First-principles data

compound & symmetry & case & functional & remark & result & lab value \\
\hline
TbRhSi$_3$ & I4mm, #107 & - & DFT-HSE06 & - & undoped Seebeck coefficient (a, 300 K) 1 μV/K; undoped Seebeck coefficient (a, 600 K) 1 μV/K; undoped Seebeck coefficient (a, 900 K) 0 μV/K; undoped Seebeck coefficient (c, 300 K) 5 μV/K; undoped Seebeck coefficient (c, 600 K) 9 μV/K; undoped Seebeck coefficient (c, 900 K) 13 μV/K & - \\
Y6Al2O & Fm-3m & - & DFT-r2SCAN & - & magnetic moment 0.00 μB per atom & - \\
CuCoF$_3$ & P$\bar{1}$, #2 & - & r2SCAN+U & - & largest atomic moment 2.64 μB; magnetisation 0.00 T; size of the spin polarisation at Fermi level 0.00 % & - \\
K$_3$BiP$_2$S$_8$ & P2$_1$2$_1$2$_1$, #19 & - & r2SCAN+rVV10 & - & energy above hull 0.0 meV/atom; cohesive energy 3.53 eV/atom; density 2.97 g/cm³; formation energy with spin-orbit coupling -0.862 eV/atom & - \\
Ge/In$_{0.0625}$Al$_{0.125}$Ga$_{0.8125}$P$_{0.875}$Sb$_{0.125}$ heterostructure, coherently strained to (110)-oriented Ge & - & - & HSE06+SOC & this method failed a lab check: barrier for electrons & electron barrier from the first layer into the second 0.297 eV & - \\
BaNi2F6 & P-31m & - & DFT-HSE06 & - & theoretical band gap 6.18 eV & - \\
SnS & P4/m & - & r2SCAN+rVV10 & - & formation energy -0.40 eV per atom & SnS (Pnma): formation enthalpy -105 kJ/mol \\
Tl$_2$O & R$\bar{3}$m, #166 & 2D slab, 2 layers & DFT (LDA) & - & cleavage energy 0.34 J/m² & - \\
Pt$_3$Te$_4$(0001) [R$\bar{3}$m]/SrAs(10$\bar{1}$0) [P$\bar{6}$2m] interface & - & - & r2SCAN+rVV10 with HSE06 band edges & this method failed a lab check: a barrier's change between two metals on one substrate & electron barrier 0.0708 eV; hole barrier 0.501 eV & - \\
CsBiCuBr5 & C2/c & - & r2SCAN+rVV10 & - & volume 35.2 Å³ per atom & - \\
Zn$_2$Si$_2$As$_3$P & C2, #5 & O on the P site, in the growth that favours it most & r2SCAN with HSE06 band edges & - & formation energy with Fermi level at valence band top (charge +1) 1.32 eV; formation energy with Fermi level at valence band top (charge 0) 3.06 eV; formation energy with Fermi level at valence band top (charge -1) 3.54 eV & - \\
C12H14O3 & P-1 & - & r2SCAN+SOC & - & valence spin splitting 0.00 meV; valence spin splitting coefficient α 0.00 eV Å; conduction spin splitting 0.00 meV; conduction spin splitting coefficient α 0.00 eV Å & - \\
LiSrAs & Pnma, #62 & electron carriers & HSE06+SOC & - & highest power factor over relaxation time (with a coefficient of at least 100 microvolt per K, 300 K) 8.9 ×10¹⁰ W/(m K² s) & - \\
TaTi3C2N2 & P4/mmm & - & SevenNet-0 (machine-learned potential) & - & lowest optical phonon at the zone centre (negative if imaginary) 118.1 cm⁻¹ & - \\
FeAlO$_3$ & Pnma, #62 & - & r2SCAN+U & - & magnetic moment 0.00 μB per atom & FeAlO3 (orthorhombic, Pna21): saturation moment per atom 0.08 μB (powder, approximate, spontaneous magnetization per Fe) \\
KC$_2$O$_4$N$_5$·2H$_2$O & P1, #1 & - & r2SCAN+rVV10 & - & elastic constant (C44) 10.2 GPa; elastic constant (C55) 7.2 GPa; elastic constant (C66) 15.9 GPa; elastic constant (C14) -0.4 GPa; elastic constant (C15) 3.3 GPa; elastic constant (C16) -8.1 GPa & - \\